DFT results

We ran DFT (PBEsol) on BaGa (No. 2) and found that its density of states within about 0.2 eV of the Fermi energy is 0.639 states/eV per atom, its polycrystalline shear modulus in the Voigt-Reuss-Hill approximation is 14.39 GPa, its VRH Young's modulus is 36.60 GPa, its Hill-averaged Poisson ratio is 0.272, its aggregate compressional wave velocity V_P is 2.906 km s⁻¹ and its v_t (polycrystal) is 1.627 km s⁻¹.